{"formula": "hexagonal NaCu₃Sb₅", "sg": "No. 191", "xc": "DFT (r2SCAN)", "unit cell volume [Å³]": 215.6, "number of atoms in the cell": 9}
{"formula": "hexagonal TbAuSn", "sg": "No. 186", "xc": "DFT (r2SCAN)", "unit cell volume [Å³]": 141.4, "number of atoms in the cell": 6, "volume per atom [Å³]": 23.57}
{"formula": "rhombohedral MgPt₃Se₈", "sg": "No. 166", "xc": "r2SCAN+D3(BJ)-ATM", "volume of the conventional unit cell (hexagonal axes, Z = 3) [Å³]": 792.3, "volume per atom [Å³]": 22.01}
{"formula": "Ti3Nb3Au2", "sg": "R32", "xc": "DFT (r2SCAN)", "cell volume (hexagonal axes, Z = 3) [Å³]": 409.3, "volume per atom [Å³]": 17.06}
{"formula": "cubic CsRbSnCl₆", "sg": "No. 216", "xc": "SevenNet-l3i5 (machine-learned potential)", "conventional cell volume [Å³]": 1185, "number of formula units Z": 4, "volume per atom [Å³]": 32.93}
{"formula": "tetragonal Sr₃Cu₂Sc₂O₅S₂", "sg": "No. 139", "xc": "vdW-DF2", "cell volume [Å³]": 464.8, "number of formula units Z": 2}
{"formula": "HgZn5Se2Te4", "sg": "P3m1", "xc": "Stillinger-Weber (force field)", "cell volume (Z = 1) [Å³]": 327.9}
{"formula": "rhombohedral CsZr₂Sb₃O₁₂", "sg": "No. 167", "xc": "DFT (r2SCAN)", "cell volume (hexagonal axes, Z = 6) [Å³]": 1993, "volume per atom [Å³]": 18.45}
{"formula": "trigonal MgCdSSe", "sg": "No. 156", "xc": "DFT-PBEsol", "unit cell volume [Å³]": 101.6, "number of formula units Z": 1, "volume per atom [Å³]": 25.40}
{"formula": "HfRh2Pd", "sg": "P4/mmm", "xc": "DFT (r2SCAN)", "unit cell volume [Å³]": 60.96, "number of atoms in the cell": 4}
{"formula": "hexagonal Mo₄SnPN₂", "sg": "No. 187", "xc": "AM05", "unit cell volume (Z = 1) [Å³]": 108.7}
{"formula": "rhombohedral AuF₃", "sg": "No. 166", "xc": "DFT-PBEsol", "cell volume (hexagonal axes, Z = 3) [Å³]": 212.4}